DFT results

Within hybrid DFT (HSE06), Pr2Mn2O3Se2 (I4/mmm) is found to have an electronic permittivity of 5.95, a refractive index of 2.44, a birefringence of 0.113, a reflectance below the gap of 0.175 and an electronic polarisability of 23.7 Å³ per formula unit.
Within DFT (r2SCAN), La5Cu2Ag5 (C2/m, monoclinic) is found to have an interband ε2 (3 eV) of 7.4 and an interband ε2 (5 eV) of 4.9.
Within DFT (r2SCAN), Sr2ScPd4Sb3 (P-4m2, tetragonal) is found to have a states at the Fermi level per eV per atom of its element (Sr 4d) of 0.51, a states at the Fermi level per eV per atom of its element (Sc 3d) of 1.07, a states at the Fermi level per eV per atom of its element (Pd 4d) of 0.33, a states at the Fermi level per eV per atom of its element (Sb 5s) of 0.042 and a states at the Fermi level per eV per atom of its element (Sb 5p) of 0.58.
Within r2SCAN+U, at the ground state's structure, monoclinic YAM is found to have an estimated depth of Ce³⁺'s 5d level below the conduction band of 0.34 eV.